First-principles data

At the r2SCAN level, Zn2SnO4 (space group No. 91) shows a strongest infrared line of 389 cm-1, a strongest infrared line's intensity of 552 km/mol, a total infrared intensity of 4098 km/mol and a highest polar longitudinal frequency of 657 cm-1.
At the r2SCAN level, YMg2Co (space group No. 2) shows a mean Bader basin volume (Y) of 19.1 Å³, a mean Bader basin volume (Mg) of 15.7 Å³ and a mean Bader basin volume (Co) of 33.9 Å³.
According to r2SCAN+rVV10 shifted to the HSE06 gap, C12H8F2N2 (space group No. 14) has a refractive index at 589 nm (along b) of 1.58, a refractive index at 589 nm (at 35° from c) of 1.85 and a refractive index at 589 nm (at 29° from a) of 2.55.
At the vdW-DF level, LiRhIn2 (space group No. 225) (remark: without LO-TO splitting) shows a highest zone-center phonon frequency of 270 cm-1.
According to r2SCAN, NbNi3Au2 (space group No. 65) has a wavelength (dip in reflectance) of 700 nm and a reflectance (dip in reflectance) of 59 %.
At the optB88-vdW level, ordered Ta0.5Nb2.5Si2 (space group No. 83) shows a formation energy of -0.56 eV/atom.
According to r2SCAN, HfNbO4 (space group No. 7) has a density of states within about 0.4 eV of the Fermi level of 0.461 states/eV per atom.
According to r2SCAN+U+rVV10, Li2PbMnI6 (space group No. 146) has an electron mass (in the ab plane) of 2.2 m_e and an electron mass (along c) of 1.8 m_e.
According to r2SCAN+rVV10, Tl2Pu2TeSe6 (space group No. 12) has an energy above hull of 74 meV/atom, a cohesive energy of 3.78 eV/atom, a density of 7.26 g/cm³ and a formation energy with spin-orbit coupling of -0.931 eV/atom.
At the HSE06 level, N 1s core-level photoemission in ordered Sc0.125Ga0.875N (space group No. 8) shows a binding energy from the valence band top of 394.22 eV.
According to r2SCAN+rVV10, K3PuP2S8 (space group P21/c) has a distance to the next valence band of its spin of 0.03 eV.
At the r2SCAN level, ErFe6Al6 (space group Immm) shows a bulk modulus of 120 GPa.